Simulation summary

Q: What does MACE-MPA-0 (machine-learned potential) give for InGa$_{3}$Te$_{4}$ [#97]?
A: The conventional cell volume is 478.8 Å³ and the number of formula units Z is 2.

Task: estimate the vdW-DF2 result for ReRuRhGe [#216].
Answer: cell volume 255.2 Å³ and number of formula units Z 4